First-principles data

Within a photodiode's simulation (drift-diffusion, with HSE06's gap and AMSET on r2SCAN's bands), orthorhombic LaInO3 is found to have a photodiode bandwidth of 3.10 GHz, a bandwidth-efficiency product of 0.27 GHz, a saturation current density of 1742.9 A/cm² and a quantum efficiency at 266 nm of 9 %.